Simulation summary

Q: What does r2SCAN give for Ni₆Cu₅As (space group Immm)?
A: The interband ε2 at 3 eV is 10 and the interband ε2 at 5 eV is 6.8.

Q: What does r2SCAN give for Sr₂Rh₂Sn (space group C2/c)?
A: The interband ε2 at 3 eV is 8.4 and the interband ε2 at 5 eV is 4.1.

Q: What does r2SCAN give for Au₂SiSb (space group R-3m)?
A: The interband ε2 at 3 eV is 9.1 and the interband ε2 at 5 eV is 3.2.

Q: What does r2SCAN give for CuZn₅ (space group Pmma)?
A: The interband ε2 at 0.5 eV is 61, the interband ε2 at 0.75 eV is 19, the interband ε2 at 1 eV is 7.4, the interband ε2 at 1.25 eV is 5.6, the interband ε2 at 1.5 eV is 15 and the interband ε2 at 2 eV is 44.

Q: What does r2SCAN give for Ta4BTe5 (space group C2/m)?
A: The interband ε2 at 0.5 eV is 21, the interband ε2 at 0.75 eV is 18, the interband ε2 at 1 eV is 15, the interband ε2 at 1.25 eV is 17, the interband ε2 at 1.5 eV is 16 and the interband ε2 at 2 eV is 13.

Task: estimate the r2SCAN result for Sr3Pt8Ga (space group R3m).
Answer: interband ε2 at 3 eV 14 and interband ε2 at 5 eV 6.3

Q: What does r2SCAN give for Sc₅Ni₂Ir (space group I4/mcm)?
A: The interband ε2 at 0.5 eV is 74, the interband ε2 at 0.75 eV is 48, the interband ε2 at 1 eV is 36, the interband ε2 at 1.25 eV is 27, the interband ε2 at 1.5 eV is 20 and the interband ε2 at 2 eV is 17.

Task: estimate the r2SCAN result for Sr2CaPd4As3 (space group P-4m2).
Answer: interband ε2 at 0.5 eV 43, interband ε2 at 0.75 eV 22, interband ε2 at 1 eV 17, interband ε2 at 1.25 eV 11, interband ε2 at 1.5 eV 13 and interband ε2 at 2 eV 9.6

Q: What does r2SCAN give for BaZn₂Al₆ (space group P4/mmm)?
A: The interband ε2 at 0.5 eV is 80, the interband ε2 at 0.75 eV is 64, the interband ε2 at 1 eV is 51, the interband ε2 at 1.25 eV is 43, the interband ε2 at 1.5 eV is 33 and the interband ε2 at 2 eV is 34.

Q: What does r2SCAN give for CaAu₅In (space group I-4m2)?
A: The interband ε2 at 0.5 eV is 56, the interband ε2 at 0.75 eV is 59, the interband ε2 at 1 eV is 42, the interband ε2 at 1.25 eV is 30, the interband ε2 at 1.5 eV is 26 and the interband ε2 at 2 eV is 21.

Task: estimate the r2SCAN result for AlB2-type BaGa₂.
Answer: interband ε2 at 0.5 eV 25, interband ε2 at 0.75 eV 22, interband ε2 at 1 eV 21, interband ε2 at 1.25 eV 29, interband ε2 at 1.5 eV 16 and interband ε2 at 2 eV 5.0

Task: estimate the r2SCAN result for Mg₄Pd₃Cu (space group R-3m).
Answer: interband ε2 at 0.5 eV 44, interband ε2 at 0.75 eV 11, interband ε2 at 1 eV 4.7, interband ε2 at 1.25 eV 2.9, interband ε2 at 1.5 eV 2.3 and interband ε2 at 2 eV 4.3

Task: estimate the r2SCAN result for Y₂Pd₄GaGe₃ (space group P-4m2).
Answer: interband ε2 at 3 eV 7.3 and interband ε2 at 5 eV 7.0

Task: estimate the r2SCAN result for CaMgAuGa (space group Amm2).
Answer: interband ε2 at 3 eV 11 and interband ε2 at 5 eV 3.3

Q: What does r2SCAN give for Sr2IrAu3Sn4 (space group P-4m2)?
A: The interband ε2 at 0.5 eV is 45, the interband ε2 at 0.75 eV is 33, the interband ε2 at 1 eV is 42, the interband ε2 at 1.25 eV is 26, the interband ε2 at 1.5 eV is 16 and the interband ε2 at 2 eV is 12.

Q: What does r2SCAN+rVV10 give for SrAg2Sb2 (space group I4/mmm)?
A: The interband ε2 at 3 eV is 12 and the interband ε2 at 5 eV is 6.4.

Q: What does r2SCAN give for Sr3Pt7B2 (space group R-3m)?
A: The interband ε2 at 3 eV is 9.7 and the interband ε2 at 5 eV is 5.8.

Q: What does r2SCAN give for La₃ThPa₂N₆ (space group C2/m)?
A: The interband ε2 at 3 eV is 2.8 and the interband ε2 at 5 eV is 6.6.

Q: What does r2SCAN give for Ba₂Pd₂Sn (space group Immm)?
A: The interband ε2 at 0.5 eV is 35, the interband ε2 at 0.75 eV is 33, the interband ε2 at 1 eV is 24, the interband ε2 at 1.25 eV is 19, the interband ε2 at 1.5 eV is 11 and the interband ε2 at 2 eV is 12.

Task: estimate the r2SCAN result for SrNiAs (space group P-6m2).
Answer: interband ε2 at 0.5 eV 0.44, interband ε2 at 0.75 eV 32, interband ε2 at 1 eV 11, interband ε2 at 1.25 eV 9.7, interband ε2 at 1.5 eV 7.3 and interband ε2 at 2 eV 7.0

Q: What does r2SCAN give for Ag4Au3In2 (space group P-1)?
A: The interband ε2 at 3 eV is 5.3 and the interband ε2 at 5 eV is 3.7.

Task: estimate the r2SCAN result for Mg₂Pd₈Si (space group Immm).
Answer: interband ε2 at 3 eV 9.8 and interband ε2 at 5 eV 5.0

Q: What does r2SCAN give for V2PtGa (space group P4/mmm)?
A: The interband ε2 at 3 eV is 18 and the interband ε2 at 5 eV is 8.7.

Task: estimate the r2SCAN result for Ti₃BO (space group Cmcm).
Answer: interband ε2 at 0.5 eV 56, interband ε2 at 0.75 eV 33, interband ε2 at 1 eV 30, interband ε2 at 1.25 eV 27, interband ε2 at 1.5 eV 21 and interband ε2 at 2 eV 17

Task: estimate the r2SCAN result for Sc₃SnO (space group P4/mbm).
Answer: interband ε2 at 0.5 eV 55, interband ε2 at 0.75 eV 39, interband ε2 at 1 eV 26, interband ε2 at 1.25 eV 22, interband ε2 at 1.5 eV 16 and interband ε2 at 2 eV 9.8

Task: estimate the r2SCAN result for LiMnTeO₆ (space group P312).
Answer: interband ε2 at 0.5 eV 9.4, interband ε2 at 0.75 eV 6.4, interband ε2 at 1 eV 3.1, interband ε2 at 1.25 eV 2.2, interband ε2 at 1.5 eV 0.94 and interband ε2 at 2 eV 0.44

Q: What does r2SCAN give for MnNi₆Al (space group P4/mmm)?
A: The interband ε2 at 3 eV is 14 and the interband ε2 at 5 eV is 7.1.

Task: estimate the r2SCAN result for TiRhAl (space group P6₃/mmc).
Answer: interband ε2 at 3 eV 12 and interband ε2 at 5 eV 7.0

Q: What does r2SCAN give for Cu₂TiGa (space group F-43m)?
A: The interband ε2 at 0.5 eV is 16, the interband ε2 at 0.75 eV is 20, the interband ε2 at 1 eV is 22, the interband ε2 at 1.25 eV is 21, the interband ε2 at 1.5 eV is 21 and the interband ε2 at 2 eV is 12.

Q: What does r2SCAN give for MgHfNiIr (space group F-43m)?
A: The interband ε2 at 0.5 eV is 64, the interband ε2 at 0.75 eV is 53, the interband ε2 at 1 eV is 32, the interband ε2 at 1.25 eV is 15, the interband ε2 at 1.5 eV is 12 and the interband ε2 at 2 eV is 8.0.

Q: What does r2SCAN give for Ba₃Cu₂In₉ (space group Immm)?
A: The interband ε2 at 0.5 eV is 75, the interband ε2 at 0.75 eV is 60, the interband ε2 at 1 eV is 39, the interband ε2 at 1.25 eV is 32, the interband ε2 at 1.5 eV is 27 and the interband ε2 at 2 eV is 24.

Q: What does r2SCAN give for Hf₃Co₄Zn (space group R-3m)?
A: The interband ε2 at 3 eV is 17 and the interband ε2 at 5 eV is 12.